Simulation summary

According to HSE06, CsRbNa4AsP (space group C2, #5) has a unit-cell volume of 1023 Å³, a number of atoms in the cell of 32 and a volume per atom of 31.98 Å³.
At the r2SCAN level, L12 Pt3Fe (space group Pm-3m, #221) (remark: not the ground state) shows a unit cell volume of 58.90 Å³ and a number of atoms in the cell of 4.
At the LDA level, Al2BPAs2 (space group P3m1, #156) shows a conventional cell volume (Z = 1) of 112.1 Å³ and a volume per atom of 18.68 Å³.
At the MACE-MPA-0 (machine-learned potential) level, SrCu2Al9 (space group P6/mmm, #191) shows a volume of the unit cell of 222.8 Å³ and a number of atoms in the cell of 12.
According to r2SCAN+U, La2FeRhO6 (space group R-3, #148) has a unit cell volume (hexagonal axes) of 367.8 Å³, a number of atoms in the cell of 30 and a volume per atom of 12.26 Å³.
At the LDA level, Au2Zn3Ga3 (space group R32, #155) shows a unit-cell volume (hexagonal axes) of 363.8 Å³, a number of formula units Z of 3 and a volume per atom of 15.16 Å³.
According to r2SCAN, Zr4CoGa3 (space group Pmm2, #25) has a unit cell volume (Z = 1) of 149.3 Å³.
At the r2SCAN level, tetraphosphorus octaoxide (space group C2/c, #15) shows a volume of the unit cell of 692.2 Å³ and a number of formula units Z of 4.
At the r2SCAN level, BaNi3Se4 (space group P6/mmm, #191) shows a cell volume V (Z = 1) of 192.6 Å³ and a volume per atom of 24.07 Å³.
At the r2SCAN+rVV10 level, C12H20Si2 (space group C2221, #20) shows a unit cell volume of 1276 Å³, a number of formula units Z of 4 and a volume per atom of 9.380 Å³.
At the r2SCAN level, In2ZrSi3O9 (space group P63/m, #176) shows a unit cell volume of 432.3 Å³ and a number of atoms in the cell of 30.
According to PBEsol, IrPd3 (space group Pm-3m, #221) has a unit cell volume (Z = 1) of 57.38 Å³ and a volume per atom of 14.35 Å³.
At the r2SCAN level, TiV2Cu (space group P4mm, #99) shows a unit-cell volume (Z = 1) of 55.11 Å³.
According to r2SCAN, Sr6La2Bi3Sb3 (space group C2, #5) has a unit cell volume (28 atoms) of 1007 Å³.
At the r2SCAN level, TiNbCo4Al2 (space group R-3m, #166) shows a cell volume (hexagonal axes) of 303.8 Å³ and a number of formula units Z of 3.
At the BEEF-vdW level, Ag2IrBr6 (space group R-3) shows a unit cell volume (hexagonal axes, Z = 3) of 806.5 Å³.
At the r2SCAN level, 1T-platinum disulphide (space group P-3m1, #164) shows a conventional cell volume of 61.20 Å³ and a number of atoms in the cell of 3.
At the r2SCAN level, Ba3Pd6Pb5 (space group Immm) shows a volume of the conventional unit cell of 710.1 Å³, a number of formula units Z of 2 and a volume per atom of 25.36 Å³.
According to PET-MAD-S 1.6 (machine-learned potential), Sn3GeSi2N8 (space group Pm, #6) has a unit cell volume (14 atoms) of 189.0 Å³ and a volume per atom of 13.50 Å³.
At the r2SCAN+U level, MgCrO2 (space group C2/m, #12) shows a cell volume of 81.60 Å³ and a number of atoms in the cell of 8.
At the PET-OMAD-S (machine-learned potential) level, Cs3KF4 (space group Pm-3m) shows a cell volume of 198.5 Å³ and a number of formula units Z of 1.
At the r2SCAN+D3(BJ) level, TlGaSeTe (space group P-6m2, #187) shows a cell volume (Z = 2) of 242.5 Å³.
According to LDA, Al5P3Se3 (space group Pmm2, #25) has a cell volume of 239.8 Å³, a number of formula units Z of 1 and a volume per atom of 21.80 Å³.
According to r2SCAN, Na3(HSO4)(SO4) (space group P21/c) has a conventional cell volume of 717.4 Å³, a number of atoms in the cell of 56 and a volume per atom of 12.81 Å³.